Simulation summary

Task: estimate the r2SCAN+rVV10 result for Ba2HgBi6 (space group Fm-3m).
Answer: cell volume 1251 Å³ and number of atoms in the cell 36

Task: estimate the r2SCAN meta-GGA result for Sc2NiGe3 (space group Cm).
Answer: unit cell volume 201.0 Å³ and number of formula units Z 2

Task: estimate the r2SCAN meta-GGA result for the yttrium nickel antimonide YNi2Sb (space group P6_3/mmc).
Answer: unit-cell volume 139.9 Å³ and number of atoms in the cell 8

Q: What does r2SCAN meta-GGA give for Cu2HgGeSe2S2 (space group C2)?
A: The unit cell volume is 343.8 Å³, the number of formula units Z is 2 and the volume per atom is 21.49 Å³.

Q: What does SevenNet-l3i5 (machine-learned potential) give for K2SnBr6 (space group P21/c) (remark: doubtful: it relaxed to a cell whose proportions differ from the given one's by over 8%)?
A: The cell volume is 665.1 Å³ and the number of formula units Z is 2.

Q: What does r2SCAN+rVV10 give for Ta4WV (space group P4/mmm)?
A: The cell volume V (6 atoms) is 100.5 Å³ and the volume per atom is 16.75 Å³.

Q: What does HSE06 hybrid DFT give for topaz (Al2SiO4F2)?
A: The unit cell volume is 344.5 Å³ and the number of atoms in the cell is 36.

Task: estimate the N12 result for intermetallic Ti2WAl3 (space group P2/m).
Answer: unit-cell volume 93.04 Å³, number of atoms in the cell 6 and volume per atom 15.51 Å³

Q: What does r2SCAN meta-GGA give for roquesite (CuInS2)?
A: The unit-cell volume is 339.3 Å³ and the number of atoms in the cell is 16.

Task: estimate the SevenNet-0 (machine-learned potential) result for wurtzite CdSe (space group P6_3mc).
Answer: unit cell volume (Z = 2) 119.9 Å³

Q: What does r2SCAN+U give for the molybdenum oxide Mo2O3 (space group P6_322)?
A: The cell volume is 117.5 Å³ and the number of formula units Z is 2.

Q: What does r2SCAN+D3(BJ) give for the titanium vanadium platinum telluride TiVPtTe6 (space group Cm)?
A: The cell volume V (18 atoms) is 478.8 Å³.

Task: estimate the r2SCAN meta-GGA result for MgPb2SSe2 (space group P3m1).
Answer: volume of the conventional unit cell (6 atoms) 152.8 Å³

Task: estimate the PET-OMat-S (machine-learned potential) result for orthorhombic TaNi3.
Answer: volume of the unit cell (8 atoms) 98.26 Å³ and volume per atom 12.28 Å³

Q: What does r2SCAN meta-GGA give for Cd3ZnSTe3 (space group P3m1)?
A: The unit cell volume is 247.7 Å³ and the number of atoms in the cell is 8.

Q: What does HSE03 give for Hf2ZrTi6CN2 (space group Cm)?
A: The volume of the conventional unit cell (24 atoms) is 362.5 Å³.

Task: estimate the r2SCAN meta-GGA result for intermetallic LaPtAl3 (space group I4mm).
Answer: unit-cell volume (Z = 2) 204.1 Å³ and volume per atom 20.41 Å³

Q: What does MACE-MPA-0+D3(BJ) (machine-learned potential) give for Ga6As2SbP3 (space group Cm)?
A: The conventional cell volume is 539.5 Å³ and the number of atoms in the cell is 24.

Q: What does r2SCAN+rVV10 give for intermetallic Pd2Cu2Cd3Sn (space group R-3m)?
A: The unit-cell volume (hexagonal axes, 24 atoms) is 391.2 Å³.

Task: estimate the DFT (PBE) result for intermetallic BaAuTl3 (space group I4mm).
Answer: unit cell volume (10 atoms) 316.9 Å³ and volume per atom 31.69 Å³

Q: What does PET-OMat-S (machine-learned potential) give for CaPtAsN (space group P4/nmm)?
A: The unit cell volume (Z = 2) is 140.3 Å³.

Task: estimate the DFT (PBE) result for Ca3GeP (space group Pm-3m).
Answer: unit-cell volume (Z = 1) 156.6 Å³

Task: estimate the DFT (PBEsol) result for orthorhombic PtSi (space group Pnma).
Answer: unit cell volume 119.1 Å³ and number of formula units Z 4

Q: What does DFT (PBEsol) give for intermetallic TaNbZn2 (space group P4/mmm)?
A: The cell volume is 61.96 Å³ and the number of formula units Z is 1.